Simulation summary

With DFT (PBE), we obtain for Co2Be7Si2 in Pm a volume of the unit cell (11 atoms) of 97.46 Å³ and a volume per atom of 8.860 Å³.